BaRu2Ge2 (No. 70)
functional: PBE
density: 7.33 g/cm³
energy above competing phases: -103 meV/atom
cohesive energy: 5.03 eV/atom
states at Fermi level: 0.30 per eV per atom